Ag2CuAl (P4mm) by PET-MAD-S 1.6 (machine-learned potential) (remark: doubtful: it relaxed to a cell whose proportions differ from the given one's by over 8%) → bulk modulus 97 GPa